Simulation summary

Calculations on ordered Ba0.75Sr0.25O in Cmmm with r2SCAN yield a field gradient Vzz (Sr) of 1.51 ×10²¹ V/m², a field gradient's asymmetry (Sr) of 0.32, a quadrupole coupling size (Sr) of 11.1 MHz and a highest NQR line (Sr) of 1.84 MHz. Calculations on Mn3Sc2Si5 in Ibam with r2SCAN yield a field gradient Vzz (Sc) of 2.91 ×10²¹ V/m², a field gradient's asymmetry (Sc) of 0.08, a quadrupole coupling size (Sc) of 15.5 MHz and a highest NQR line (Sc) of 3.32 MHz. Calculations on Ag3CuIn4Te8 in P-4 with r2SCAN+rVV10 yield a field gradient Vzz (Cu) of 0.82 ×10²¹ V/m², a field gradient's asymmetry (Cu) of 0.00, a quadrupole coupling size (Cu) of 4.38 MHz and a highest NQR line (Cu) of 2.19 MHz. Calculations on BaGa2HfCl8 in P2/m with r2SCAN+rVV10 yield a field gradient Vzz (Ba) of 9.00 ×10²¹ V/m², a field gradient's asymmetry (Ba) of 0.19, a quadrupole coupling size (Ba) of 51.4 MHz, a highest NQR line (Ba) of 25.8 MHz, a field gradient Vzz (Ga) of 3.67 ×10²¹ V/m² and a field gradient's asymmetry (Ga) of 0.58. Calculations on Br5CdK2Li in Cmc2_1 with r2SCAN+rVV10 yield a field gradient Vzz (Li) of 0.102 ×10²¹ V/m², a field gradient's asymmetry (Li) of 0.64, a quadrupole coupling size (Li) of 0.098 MHz, a highest NQR line (Li) of 0.052 MHz, a field gradient Vzz (Cd) of -5.95 ×10²¹ V/m² and a field gradient's asymmetry (Cd) of 0.53. Calculations on Y3Sc in Imm2 with r2SCAN yield a field gradient Vzz (Sc) of -0.44 ×10²¹ V/m², a field gradient's asymmetry (Sc) of 0.85, a quadrupole coupling size (Sc) of 2.34 MHz and a highest NQR line (Sc) of 0.462 MHz. Calculations on O12ScW4 in C2/m with r2SCAN+U yield a field gradient Vzz (Sc) of -4.96 ×10²¹ V/m², a field gradient's asymmetry (Sc) of 0.53, a quadrupole coupling size (Sc) of 26.4 MHz and a highest NQR line (Sc) of 5.49 MHz. Calculations on Ca2SnZn5 in Cmcm with r2SCAN yield a field gradient Vzz (Sn) of -7.46 ×10²¹ V/m² and a field gradient's asymmetry (Sn) of 0.05. With r2SCAN+rVV10, we obtain for CTe5Zr4 in C2/m a field gradient Vzz (C) of -1.09 ×10²¹ V/m² and a field gradient's asymmetry (C) of 0.11. With r2SCAN, we obtain for Ba5In2Ge in I4/mcm a field gradient Vzz (In) of -7.86 ×10²¹ V/m², a field gradient's asymmetry (In) of 0.25, a quadrupole coupling size (In) of 147 MHz, a highest NQR line (In) of 24.3 MHz, a field gradient Vzz (Ge) of 2.13 ×10²¹ V/m² and a field gradient's asymmetry (Ge) of 0.00. With r2SCAN, we obtain for FeNi6Rh in P-6m2 a field gradient Vzz (Rh) of 2.24 ×10²¹ V/m² and a field gradient's asymmetry (Rh) of 0.00. With r2SCAN, we obtain for Ba2Pt4Sn3Y in P-4m2 a field gradient Vzz (Ba) of 4.83 ×10²¹ V/m², a field gradient's asymmetry (Ba) of 0.66, a quadrupole coupling size (Ba) of 27.6 MHz, a highest NQR line (Ba) of 14.8 MHz, a field gradient Vzz (Y) of 8.99 ×10²¹ V/m² and a field gradient's asymmetry (Y) of 0.00. Calculations on Ca2NaPuS4 in P2/m with r2SCAN yield a field gradient Vzz (Na) of -0.046 ×10²¹ V/m², a field gradient's asymmetry (Na) of 0.30, a quadrupole coupling size (Na) of 0.115 MHz and a highest NQR line (Na) of 0.059 MHz. Calculations on AlF6NaZn in P-31c with r2SCAN yield a field gradient Vzz (Na) of -0.102 ×10²¹ V/m², a field gradient's asymmetry (Na) of 0.00, a quadrupole coupling size (Na) of 0.257 MHz, a highest NQR line (Na) of 0.128 MHz, a field gradient Vzz (Zn) of 2.69 ×10²¹ V/m² and a field gradient's asymmetry (Zn) of 0.00. With r2SCAN, we obtain for Eu(HF)(BF4)2F in P21/m a field gradient Vzz (H) of 3.19 ×10²¹ V/m², a field gradient's asymmetry (H) of 0.03, a quadrupole coupling size (H) of 0.221 MHz and a highest NQR line (H) of 0.167 MHz. Calculations on AgCl6TcTl in P-31c with r2SCAN+rVV10 yield a field gradient Vzz (Tl) of -1.15 ×10²¹ V/m², a field gradient's asymmetry (Tl) of 0.09, a field gradient Vzz (Ag) of 2.25 ×10²¹ V/m², a field gradient's asymmetry (Ag) of 0.00, a field gradient Vzz (Tc) of 0.148 ×10²¹ V/m² and a field gradient's asymmetry (Tc) of 0.92. Calculations on YMgCo in Cmcm with r2SCAN yield a field gradient Vzz (Y) of 2.84 ×10²¹ V/m², a field gradient's asymmetry (Y) of 0.91, a field gradient Vzz (Mg) of -1.02 ×10²¹ V/m², a field gradient's asymmetry (Mg) of 0.11, a quadrupole coupling size (Mg) of 4.93 MHz and a highest NQR line (Mg) of 1.47 MHz. Calculations on Li4O6OsTi in C2 with r2SCAN yield a field gradient Vzz (Ti) of 2.07 ×10²¹ V/m², a field gradient's asymmetry (Ti) of 0.11, a quadrupole coupling size (Ti) of 12.4 MHz and a highest NQR line (Ti) of 2.64 MHz. With r2SCAN+U, we obtain for Ba12O19V4 in C2/m a field gradient Vzz (V) of 3.63 ×10²¹ V/m², a field gradient's asymmetry (V) of 0.08, a quadrupole coupling size (V) of 4.56 MHz and a highest NQR line (V) of 0.976 MHz. With r2SCAN+rVV10, we obtain for C10H16O10Zn in P-1 a field gradient Vzz (Zn) of -2.65 ×10²¹ V/m², a field gradient's asymmetry (Zn) of 0.91, a quadrupole coupling size (Zn) of 7.81 MHz and a highest NQR line (Zn) of 2.10 MHz. With r2SCAN, we obtain for Al6AuLa in P4/mmm a field gradient Vzz (La) of 7.26 ×10²¹ V/m², a field gradient's asymmetry (La) of 0.00, a quadrupole coupling size (La) of 36.1 MHz and a highest NQR line (La) of 7.74 MHz. With r2SCAN+U+rVV10, we obtain for CrF4 in P21/c a field gradient Vzz (Cr) of 12.3 ×10²¹ V/m², a field gradient's asymmetry (Cr) of 0.45, a quadrupole coupling size (Cr) of 44.7 MHz and a highest NQR line (Cr) of 23.1 MHz. Calculations on Cl4Na2O2U in C2/m with r2SCAN+rVV10 yield a field gradient Vzz (Na) of -0.159 ×10²¹ V/m², a field gradient's asymmetry (Na) of 0.85, a quadrupole coupling size (Na) of 0.400 MHz, a highest NQR line (Na) of 0.223 MHz, a field gradient Vzz (U) of 71.7 ×10²¹ V/m² and a field gradient's asymmetry (U) of 0.22. Calculations on CaFLiO6Ta2 in Imma with r2SCAN yield a field gradient Vzz (Li) of -0.093 ×10²¹ V/m², a field gradient's asymmetry (Li) of 0.21, a quadrupole coupling size (Li) of 0.090 MHz, a highest NQR line (Li) of 0.045 MHz, a field gradient Vzz (Ca) of -2.28 ×10²¹ V/m² and a field gradient's asymmetry (Ca) of 0.21. Calculations on C2H5Cl in P2_1/c with r2SCAN+rVV10 yield a field gradient Vzz (Cl) of 33.2 ×10²¹ V/m², a field gradient's asymmetry (Cl) of 0.02, a quadrupole coupling size (Cl) of 65.6 MHz and a highest NQR line (Cl) of 32.8 MHz. Calculations on LaNi2P2Zr in P-3m1 with r2SCAN yield a field gradient Vzz (P) of -0.24 ×10²¹ V/m² and a field gradient's asymmetry (P) of 0.00. Calculations on F6LiNiSc in P4_2nm with r2SCAN+U yield a field gradient Vzz (Li) of -0.047 ×10²¹ V/m², a field gradient's asymmetry (Li) of 0.46, a quadrupole coupling size (Li) of 0.046 MHz, a highest NQR line (Li) of 0.024 MHz, a field gradient Vzz (Ni) of -0.77 ×10²¹ V/m² and a field gradient's asymmetry (Ni) of 0.31. Calculations on Cl6LiPbY in P-31c with r2SCAN+rVV10 yield a field gradient Vzz (Y) of 0.98 ×10²¹ V/m², a field gradient's asymmetry (Y) of 0.00, a field gradient Vzz (Cl) of 5.83 ×10²¹ V/m², a field gradient's asymmetry (Cl) of 0.78, a quadrupole coupling size (Cl) of 11.5 MHz and a highest NQR line (Cl) of 6.32 MHz. Calculations on Ca2CoO6V in P2_1/m with r2SCAN+U yield a field gradient Vzz (Co) of 12.3 ×10²¹ V/m², a field gradient's asymmetry (Co) of 0.02, a quadrupole coupling size (Co) of 125 MHz, a highest NQR line (Co) of 26.8 MHz, a field gradient Vzz (V) of 3.96 ×10²¹ V/m² and a field gradient's asymmetry (V) of 0.10. With r2SCAN, we obtain for CHfLiO7P in Pmn2_1 a field gradient Vzz (Li) of 0.34 ×10²¹ V/m², a field gradient's asymmetry (Li) of 0.09, a quadrupole coupling size (Li) of 0.333 MHz, a highest NQR line (Li) of 0.167 MHz, a field gradient Vzz (Hf) of -8.23 ×10²¹ V/m² and a field gradient's asymmetry (Hf) of 0.17. Calculations on Sc2MgInC in P4/mmm with r2SCAN yield a field gradient Vzz (Sc) of -11.0 ×10²¹ V/m², a field gradient's asymmetry (Sc) of 0.07, a quadrupole coupling size (Sc) of 58.6 MHz, a highest NQR line (Sc) of 12.6 MHz, a field gradient Vzz (Mg) of -3.15 ×10²¹ V/m² and a field gradient's asymmetry (Mg) of 0.00. Calculations on As2AuSc6Se3 in C2/m with r2SCAN yield a field gradient Vzz (As) of -0.54 ×10²¹ V/m², a field gradient's asymmetry (As) of 0.47, a quadrupole coupling size (As) of 4.08 MHz and a highest NQR line (As) of 2.12 MHz.